Q: What does r2SCAN+rVV10 give for Pu$_{3}$SeI$_{7}$ (space group #156)?
A: The mean Bader basin volume V$_{Bader}$ of Pu is 22.6 Å3, the mean Bader basin volume V$_{Bader}$ of Se is 40.5 Å3 and the mean Bader basin volume V$_{Bader}$ of I is 50.1 Å3.

Task: estimate the r2SCAN result for LaPd$_{2}$Al$_{2}$ (space group #129).
Answer: hyperbolic bandwidth 0.00 eV and average interband ε₂ between 800 and 2500 nm 40

Task: estimate the r2SCAN+SOC result for CaNi$_{4}$Ag (space group #216).
Answer: m$_{orb}$(Ni) for M ∥ a 0.046 μ_B

Q: What does r2SCAN+rVV10 give for C14H11CsO4 (space group C2/c)?
A: The occupation n_2p per O atom is 4.7 and the occupied O 2p band center relative to the valence band maximum is -2.76 eV.